First-principles data

At the r2SCAN meta-GGA level, Ti2Ta2NbC5 (C2/m) shows a total spin moment per formula unit of 0.00 μB. According to r2SCAN+U, AgFeF5 (C2/c, No. 15) has a total spin moment per formula unit of 4.00 μB. At the r2SCAN meta-GGA level, Li2IrSi3 (P63/mmc, No. 194) shows a total spin moment per formula unit of 0.00 μB. According to DFT (PBEsol), B2 LaHg (remark: the magnetic order is undecided) has a total spin moment per formula unit of 0.27 μB. According to DFT (PBE), MgTi2H6 (P-3m1, No. 164) has a total spin moment per formula unit of 0.00 μB. At the optB88-vdW+U level, manganese selenide (Cmc21, No. 36) shows a total spin moment per formula unit of 0.00 μB. According to r2SCAN meta-GGA, Ba4AgF10 (R-3m, No. 166) has a total spin moment per formula unit of 1.00 μB. According to DFT (PBEsol), Mn3NCl3 (Pm-3m, No. 221) (remark: another spin order may be lower) has a total spin moment per formula unit of 13.95 μB. At the r2SCAN meta-GGA level, titanium disilicide (Fm-3m, No. 225) (remark: doubtful; another spin order may be lower) shows a total spin moment per formula unit of 0.8 μB. According to r2SCAN meta-GGA, Ba2Nb5O9 (P4/mmm, No. 123) has a total spin moment per formula unit of 0.00 μB. At the PBEsol+SOC level, Mg2MnCdSeTe3 (Pm) (remark: not the ground state) shows a total spin moment per formula unit of 5.00 μB. At the AM05 level, Fe5Pt4Ni (Pmmm) shows a total spin moment per formula unit of 16.13 μB.